Calculated properties

When osmium(VII) oxide pentafluoride (OsOF5) in Pna21, No. 33 is calculated with r2SCAN+rVV10 shifted to the HSE06 gap, the index of refraction along a at a wavelength of 589 nm is 1.96, the RI at 589 nm (along b) is 1.91 and the refractive index for 589 nm light polarised parallel to the c-axis is 2.01.